Calculated properties

trigonal GaIn₂N₃ (P3m1) by rSCAN → cell volume V (6 atoms) 85.16 Å³, volume per atom 14.19 Å³
tetragonal BiCe₃O₄ (P4/mmm) by r²SCAN+U → volume of the conventional unit cell 155.4 Å³, number of formula units Z 1
orthorhombic BaO₂Zn (Cmcm) by r2SCAN → unit cell volume 247.8 Å³, number of formula units Z 4
trigonal O₂Sn (P3̄m1) by HSE06+D3(BJ) → unit-cell volume (3 atoms) 38.90 Å³
rhombohedral AgBi₂LiO₆ (R3) by r2SCAN → conventional cell volume (hexagonal axes, Z = 3) 410.6 Å³, volume per atom 13.69 Å³
monoclinic BiGe₂SbTe₅ (Cm) by CHGNet 0.3.0 (machine-learned potential) → cell volume (Z = 2) 582.3 Å³, volume per atom 32.35 Å³
YNi2 (Fd-3m) by HSE06 → volume of the unit cell (Z = 8) 362.4 Å³
monoclinic AsMo₃P₆SbW (Cm) by r2SCAN → volume of the unit cell 380.4 Å³, number of atoms in the cell 24
trigonal As₂In₃Sb (P3m1) by LDA → unit cell volume 177.8 Å³, number of formula units Z 1
hexagonal O₃W (P6/mmm) by CHGNet 0.3.0 (machine-learned potential) → unit cell volume 188.6 Å³, number of atoms in the cell 12
rhombohedral InSbSn (R3m) by r2SCAN → cell volume V (hexagonal axes, Z = 6) 536.6 Å³
YNi2Al (P63/mmc) by HSE06 → unit cell volume 131.5 Å³, number of formula units Z 2
C15 Laves phase BaRh₂ by r²SCAN+SOC → unit cell volume (24 atoms) 485.8 Å³
orthorhombic SbSc₂Se (Pmmn) by r2SCAN → cell volume 187.8 Å³, number of atoms in the cell 8
monoclinic Ge₇Pb₅ (C2) by LDA → unit cell volume 579.0 Å³, number of formula units Z 2, volume per atom 24.13 Å³
stannite-type Cu₂GeTe₄Zn by SevenNet-0 (machine-learned potential) → cell volume V 448.8 Å³, number of atoms in the cell 16